Computed values

When HoScO3 in Pnma is calculated with DFT-r2SCAN (remark: without LO-TO splitting), the ω_max(Γ) is 671 cm^-1.